Simulation summary

| formula | space group | method | unit cell volume [Å³] | number of atoms in the cell |
|---|---|---|---|---|
| RuZnAl2 | Fm-3m, No. 225 | DFT-r2SCAN | 219.5 | 16 |